| compound | symmetry | system | method | lattice thermal conductivity within one 100 nm grain (a) [W/(m K)] | lattice thermal conductivity within one 100 nm grain (b) [W/(m K)] | lattice thermal conductivity within one 100 nm grain (c) [W/(m K)] |
|---|---|---|---|---|---|---|
| ThCu$_2$Ba$_2$Se$_5$ | #12 | evaluated at temperature T = 300 K | r2SCAN+rVV10 | 1.0 | 2.0 | 1.1 |
| GaMnLa$_2$O$_6$ | #14 | evaluated at temperature T = 600 K | r2SCAN+U | 2.3 | 2.1 | 2.1 |
| Mn$_3$ZnO$_7$ | #148 | evaluated at temperature T = 600 K | r2SCAN+U | 9.3 | 9.3 | 2.4 |
| Ga$_2$SrBa$_2$As$_4$ | #12 | evaluated at temperature T = 300 K | r2SCAN+rVV10 | 1.1 | 2.2 | 0.91 |
| ThNBr | P4/nmm | at 600 K | r2SCAN+rVV10 | 4.7 | 4.7 | 0.68 |
| Ba2TaMoN5 | Cmc21 | at 300 K | DFT-r2SCAN | 4.9 | 1.0 | 1.3 |
| InSrAsO | #186 | evaluated at temperature T = 600 K | DFT-r2SCAN | 2.1 | 2.1 | 1.2 |
| CsSbP$_2$O$_8$ | #147 | evaluated at temperature T = 300 K | DFT-r2SCAN | 2.5 | 2.5 | 0.73 |